Calculated properties

According to evGW0@PBEsol, Li2TlAsBr6 (R-3) has a computed minimum direct band gap of 3.957 eV.